Y4Ru3Pt (P4/mmm, tetragonal); r2SCAN; states at the Fermi level 0.48 per eV per atom
Tl2FeHfO6 (R3, rhombohedral); r2SCAN+U; states at the Fermi level 0.12 per eV per atom
Er4Pt9Al24 (P-1, triclinic); r2SCAN; states at the Fermi level 0.19 per eV per atom
Pd3Bi2S2 (I213); r2SCAN; states at the Fermi level 0.22 per eV per atom
Ce6PuCoTl2 (Fm-3m, cubic); r2SCAN; states at the Fermi level 1.25 per eV per atom
BaAu4In4 (P42/nmc); r2SCAN; states at the Fermi level 0.43 per eV per atom
VPd6Zn5 (Cmmm, orthorhombic); r2SCAN; states at the Fermi level 0.31 per eV per atom
Mg2Ag9In (P4/mmm); r2SCAN; states at the Fermi level 0.24 per eV per atom
La2CoPdN (P4/mmm, tetragonal); r2SCAN; states at the Fermi level 0.35 per eV per atom
Ba2YS3 (C2/m, monoclinic); r2SCAN+rVV10; states at the Fermi level 0.30 per eV per atom
CaSn3O(PO4)3 (P2_1/m, monoclinic); r2SCAN; states at the Fermi level 0.051 per eV per atom
Ti5VZn4 (P4/mmm, tetragonal); r2SCAN; states at the Fermi level 0.42 per eV per atom
LaIrGa4 (Cmcm); r2SCAN; states at the Fermi level 0.31 per eV per atom
BaPd4In2Sn (R-3m, rhombohedral); r2SCAN; states at the Fermi level 0.50 per eV per atom
ZrPd12In3 (P4/mmm, tetragonal); r2SCAN; states at the Fermi level 0.56 per eV per atom
YAgAu4Al2 (R-3m, rhombohedral); r2SCAN; states at the Fermi level 0.35 per eV per atom